AlTi3N5 (space group P3m1)
functional: r2SCAN
volume of the unit cell (Z = 7): 671.6 Å³